Simulation summary

r2SCAN predicts that BeCdSi₂As₄ (I-4, no. 82) (remark: signs depend on the cell's orientation) has a r63^el of 2.52 pm/V, a r41^el of 2.44 pm/V, a r51^el of 0.28 pm/V and a r13^el of 0.29 pm/V. r2SCAN gives CaZrGe₂O₇ (C2, no. 5) (remark: signs depend on the cell's orientation) a r43^el of -0.33 pm/V, a r41^el of 0.33 pm/V, a r32^el of -0.34 pm/V, a r61^el of 0.21 pm/V, a r52^el of 0.33 pm/V and a r63^el of 0.33 pm/V.